Calculations on defect chalcopyrite CdAl2Se4 with r2SCAN meta-GGA yield a unit-cell volume of 364.9 Å³, a number of atoms in the cell of 14 and a volume per atom of 26.06 Å³. With PET-OMat-S (machine-learned potential), we obtain for Co3PtPdNi [Pmm2] a unit-cell volume of 75.34 Å³ and a number of formula units Z of 1. Calculations on Pb2CdSnTe4 [R3m] with PET-MAD-S 1.6 (machine-learned potential) yield a unit-cell volume (hexagonal axes) of 783.9 Å³ and a number of formula units Z of 3. Calculations on CoNi2Pt [I4/mmm] with r2SCAN meta-GGA yield a unit-cell volume of 95.52 Å³ and a number of formula units Z of 2. Calculations on ZnMoN2 [P6_3mc] with r2SCAN meta-GGA yield a unit-cell volume of 84.38 Å³ and a number of formula units Z of 2. Calculations on Zr4Ni2Al5 [P2/m] with r2SCAN meta-GGA yield a unit-cell volume (11 atoms) of 195.1 Å³. With r2SCAN meta-GGA, we obtain for TiW7 [Im-3m] a unit-cell volume of 253.1 Å³, a number of atoms in the cell of 16 and a volume per atom of 15.82 Å³. With r2SCAN meta-GGA, we obtain for La4YMg3 [P4/mmm] a unit-cell volume of 262.2 Å³ and a number of formula units Z of 1. Calculations on Ti2CuAl [Pmmm] with GGA-PBEsol yield a unit-cell volume (Z = 2) of 117.6 Å³. Calculations on In2MoO6 [C2/c] with r2SCAN meta-GGA yield a unit-cell volume (Z = 4) of 447.5 Å³. With r2SCAN meta-GGA, we obtain for PbZn3Hg2S5Se [Cm] a unit-cell volume of 569.5 Å³ and a number of atoms in the cell of 24. With PET-OMat-S (machine-learned potential), we obtain for MnCo2Ni [P4mm] a unit-cell volume (4 atoms) of 43.93 Å³. With rVV10, we obtain for Mn2CoS5O [Cm] a unit-cell volume of 307.1 Å³ and a number of atoms in the cell of 18. Calculations on SiGe5Sb8 [Pm] with r2SCAN meta-GGA yield a unit-cell volume of 470.8 Å³ and a number of formula units Z of 1. Calculations on CaPdPO6 [P312] with r2SCAN meta-GGA yield a unit-cell volume of 102.6 Å³, a number of formula units Z of 1 and a volume per atom of 11.40 Å³. With r2SCAN+rVV10, we obtain for CsLiCdGeP4 [I-4] a unit-cell volume of 412.5 Å³ and a number of atoms in the cell of 16.